Crystal & Symmetry & System & Theory & Remark & Result \\
\hline
CuNi2TeO6 & R3, #146 & - & PBEsol+DMFT & - & highest long-lived on-site d-electron moment in the paramagnetic (PM) phase 1.876 Bohr magnetons; largest unscreened (instantaneous) d-shell local moment 1.911 Bohr magnetons \\
Cu2CrO2 & P-3m1 & - & PBEsol+DMFT & not the ground state & highest long-lived on-site d-electron moment in the paramagnetic (PM) phase 2.864 Bohr magnetons; largest unscreened (instantaneous) d-shell local moment 3.027 Bohr magnetons \\
Zr$_2$V$_2$S$_5$Se$_3$ & Pm & - & PBEsol+DMFT & - & highest long-lived on-site d-electron moment in the paramagnetic (PM) phase 0.988 Bohr magnetons; largest unscreened (instantaneous) d-shell local moment 1.960 Bohr magnetons; quasiparticle mass renormalization 1.721 \\
Sn$_2$MnMo$_3$C$_2$ & P3m1 & - & PBEsol+DMFT & - & highest long-lived on-site d-electron moment in the paramagnetic (PM) phase 2.025 Bohr magnetons; largest unscreened (instantaneous) d-shell local moment 2.722 Bohr magnetons \\
BiRu$_2$O$_6$ & P$\bar{3}$1m & +3% equibiaxial strain in (0001), other strain components zero & PBEsol+DMFT & - & highest long-lived on-site d-electron moment in the paramagnetic (PM) phase 1.583 Bohr magnetons; largest unscreened (instantaneous) d-shell local moment 2.121 Bohr magnetons; quasiparticle mass renormalization 3.333 \\
Zn$_2$MnO$_3$ & Cc & point defect Se$_{\mathrm{O}}$ (site 1 of 3), substitution level 1/18 & PBEsol+DMFT & - & highest long-lived on-site d-electron moment in the paramagnetic (PM) phase 4.828 Bohr magnetons; largest unscreened (instantaneous) d-shell local moment 4.845 Bohr magnetons \\
Cu$_2$As$_2$SeS & Pc & at the lattice parameters of Au$_2$As$_2$SeS & PBEsol+DMFT & - & highest long-lived on-site d-electron moment in the paramagnetic (PM) phase 0.000 Bohr magnetons; largest unscreened (instantaneous) d-shell local moment 0.454 Bohr magnetons; quasiparticle mass renormalization 1.003 \\
Pt$_2$Co$_2$Ir & P4/n & at the lattice parameters of IrCo$_2$Ni$_2$ & PBEsol+DMFT & - & highest long-lived on-site d-electron moment in the paramagnetic (PM) phase 0.437 Bohr magnetons; largest unscreened (instantaneous) d-shell local moment 1.520 Bohr magnetons; quasiparticle mass renormalization 1.458 \\
Al$_8$Ga$_4$PtCoLa$_2$ & I4/mmm & - & PBEsol+DMFT & - & highest long-lived on-site d-electron moment in the paramagnetic (PM) phase 0.060 Bohr magnetons; largest unscreened (instantaneous) d-shell local moment 1.288 Bohr magnetons; quasiparticle mass renormalization 1.037 \\
Ni$_4$Pt$_4$Fe & I4/mmm & - & PBEsol+DMFT & - & highest long-lived on-site d-electron moment in the paramagnetic (PM) phase 2.743 Bohr magnetons; largest unscreened (instantaneous) d-shell local moment 2.927 Bohr magnetons \\
NbSi2O6 & P-31m & - & PBEsol+DMFT & - & highest long-lived on-site d-electron moment in the paramagnetic (PM) phase 0.936 Bohr magnetons; largest unscreened (instantaneous) d-shell local moment 1.475 Bohr magnetons \\
RuOsSb$_4$ & P2/m & - & PBEsol+DMFT & - & highest long-lived on-site d-electron moment in the paramagnetic (PM) phase 0.000 Bohr magnetons; largest unscreened (instantaneous) d-shell local moment 1.402 Bohr magnetons \\
Pd$_2$AsTe & P$\bar{6}$m2 & - & PBEsol+DMFT & - & highest long-lived on-site d-electron moment in the paramagnetic (PM) phase 0.030 Bohr magnetons; largest unscreened (instantaneous) d-shell local moment 0.782 Bohr magnetons; quasiparticle mass renormalization 1.030 \\
Au$_3$Pd$_4$Cr & I4/mmm & - & PBEsol+DMFT & - & highest long-lived on-site d-electron moment in the paramagnetic (PM) phase 4.258 Bohr magnetons; largest unscreened (instantaneous) d-shell local moment 4.357 Bohr magnetons \\
FeV$_4$Se$_4$ & I4/m & at the lattice parameters of V$_4$FeS$_4$ & PBEsol+DMFT & - & highest long-lived on-site d-electron moment in the paramagnetic (PM) phase 2.235 Bohr magnetons; largest unscreened (instantaneous) d-shell local moment 2.590 Bohr magnetons \\
ordered W$_{0.5}$Mo$_{0.5}$S$_2$ & Cmm2 & - & PBEsol+DMFT & - & highest long-lived on-site d-electron moment in the paramagnetic (PM) phase 0.073 Bohr magnetons; largest unscreened (instantaneous) d-shell local moment 1.720 Bohr magnetons \\